Simulation summary

- Al2GaPSb2 in No. 119: DFT-LDA unit cell volume (12 atoms) 301.6 Å³